Computed values

| crystal | space group | case | theory | remark | average electron effective mass [m₀] |
|---|---|---|---|---|---|
| Cl4InKMn | P2_1/m, #11 | - | r²SCAN+U+rVV10 | - | 1.40 |
| CrNiO8P2 | P1, #1 | - | r²SCAN+U | - | 16.00 |
| C12H12O3S | P-1, #2 | - | r²SCAN+rVV10 | - | 4.70 |
| InAlS2Se | Cmc21 | +1.5% biaxial strain in the (010) plane | r²SCAN+D3(BJ) | - | 0.28 |
| Ba2F6O2 | P-1, #2 | - | r2SCAN | - | 18.00 |
| CaLaMnNbO6 | Pc, #7 | - | r²SCAN+U | - | 21.00 |
| B2Ba3O6P2Sr3 | P-6m2, #187 | - | MS-PBEl | - | 1.03 |
| KNaNbNdO5 | P4/nmm, #129 | - | r2SCAN | - | 0.87 |
| AtBr3Cs4 | Cmmm, #65 | - | r²SCAN+rVV10 | - | 0.36 |
| C6H4BClF3NO2 | C2/c, #15 | - | r²SCAN+D3(BJ) | doubtful | 6.01 |
| AsCaO3 | R-3, #148 | - | r2SCAN | - | 0.40 |
| P8SeS3 | Cm | - | r²SCAN+D3(BJ) | - | 0.27 |
| BaPb2Te3 | P-3m1 | +1% biaxial strain in the (0001) plane | LDA | - | 0.17 |
| AsBrCdHg | Pmma, #51 | - | r²SCAN+rVV10 | - | 0.19 |
| Br6CsLiTe | P312, #149 | - | PBEsol+D3 | - | 2.39 |
| CaIn2S4 | Imma, #74 | - | r2SCAN | - | 0.16 |
| ordered In0.75Ga0.25Se | Pm, #6 | nanosheet, 1-layer slab | rev-vdW-DF2 | - | 0.17 |
| CdMg2Se4Zn | Cm, #8 | - | r2SCAN | - | 0.17 |
| GaH2O6Pu | P-1, #2 | - | r2SCAN | - | 9.10 |
| KIn3Cr2O8(OH)6 | R-3m | - | r2SCAN | - | 7.10 |
| Au2PRbSe4 | I222, #23 | +1.5% isotropic strain within the (001) plane | r²SCAN+SOC | - | 0.80 |
| Mo2NbO6 | P4_2nm, #102 | - | r²SCAN+U | - | 3.00 |
| AsSbSe3 | Pnma, #62 | - | r²SCAN+rVV10 | - | 0.18 |
| Ba3OS3SeSi | R3m, #160 | - | LDA | - | 0.69 |
| CoIMgO6 | P312, #149 | - | r2SCAN | - | 1.90 |
| CuGa2LiSe4 | I-4, #82 | - | PBEsol | - | 0.12 |
| CrGeO6Ti | P4_2nm, #102 | - | r²SCAN+U | - | 6.90 |
| GaKO8W2 | P-3m1, #164 | - | r2SCAN | - | 3.40 |
| AgB2Cl8Cs | P-3, #147 | - | r²SCAN+rVV10 | - | 1.10 |
| RbTl4I5 | Immm | - | r²SCAN+rVV10 | - | 0.56 |
| Ba2SrGa2As4 | C2/m | - | r²SCAN+rVV10 | - | 0.28 |
| Pb4SSeSn4Te6 | P-1, #2 | - | r2SCAN | doubtful | 0.13 |